Calculated properties

PET-MAD, harmonic, on a structure that the potential relaxed and DFT didn't predicts that TiPd3Si3 [Cmcm] has an edge ratio ν_high/ν_low of the lowest-lying vibrational band gap predicted by an ML potential (1 for a gapless spectrum) of 1.11, a zero-point energy from a machine-learned potential of 39.8 meV per atom and a vibrational entropy at 298 K from a machine-learning potential of 199.5 J/(mol K).
r2SCAN meta-GGA predicts that glassy Fe79Si5P16 (at.%) (remark: a learned potential made the glass) has a phonon entropy at 300 K of 3.39 k_B per atom and a zero-point vibrational energy (ZPVE) of 40.3 meV per atom.
PBEsol+DMFT predicts that hafnium nickel gold silicide (HfNiAuSi2) [I-4m2, no. 119] has an electronic specific heat coefficient of 4.255 mJ/(mol K²).
r2SCAN+rVV10 gives yttrium indium selenide (YInSe3) [R3m, no. 160] a C_V,m at 50 K of 48.0 J/(mol K), a C_V,m at 100 K of 89.0 J/(mol K), a C_V,m at 200 K of 113.5 J/(mol K), a C_V,m at 298 K of 119.5 J/(mol K), a C_V,m at 600 K of 123.5 J/(mol K) and a C_V,m at 1000 K of 124.0 J/(mol K).